r2SCAN+U gives LiIn$_{2}$NpCl$_{6}$ in C2/m, #12 an energy above the convex hull of 52 meV atom⁻¹ and a crystallographic density D$_{x}$ of 4.03 g/cm³.
r²SCAN predicts that CuAuAl$_{2}$Se$_{4}$ in I$\bar{4}$2m, #121 has an energy above the convex hull of 83 meV atom⁻¹, a cohesive energy (E$_{coh}$) of 3.71 eV/atom, a crystallographic density D$_{x}$ of 5.72 g/cm³ and a DFT+SOC formation energy of -0.629 eV/atom.
r2SCAN+U predicts that Cu2MnPaO6 in P1 has an energy above the convex hull of 127 meV atom⁻¹, a crystallographic density D$_{x}$ of 7.22 g/cm³ and a DFT+SOC formation energy of -2.100 eV/atom.
r2SCAN+rVV10 gives arsenic(V) fluoride (AsF$_{5}$) in P6$_{3}$/mmc, #194 an energy above the convex hull of 0.0 meV atom⁻¹, a cohesive energy (E$_{coh}$) of 3.50 eV/atom and a crystallographic density D$_{x}$ of 3.43 g/cm³.
r2SCAN+rVV10 gives K$_{2}$CeCdS$_{4}$ in P2/m, #10 an energy above the convex hull of 26 meV atom⁻¹, a cohesive energy (E$_{coh}$) of 4.03 eV/atom and a crystallographic density D$_{x}$ of 3.75 g/cm³.
r²SCAN predicts that NdAlGe$_{2}$O$_{7}$ in P2$_{1}$/c, #14 (remark: 4f levels left out) has an energy above the convex hull of 0.0 meV atom⁻¹ and a crystallographic density D$_{x}$ of 5.32 g/cm³.
r²SCAN predicts that dithulium trisulfide (Tm$_{2}$S$_{3}$) in P2$_{1}$/m, #11 (remark: 4f levels left out) has an energy above the convex hull of 20 meV atom⁻¹ and a crystallographic density D$_{x}$ of 6.52 g/cm³. When it is measured, the density is 6.27 g/cm³ (Ho2S3 type).
r2SCAN+U predicts that Sr$_{4}$ScMoO$_{8}$ in P2/m, #10 has an energy above the convex hull of 7 meV atom⁻¹ and a crystallographic density D$_{x}$ of 5.09 g/cm³.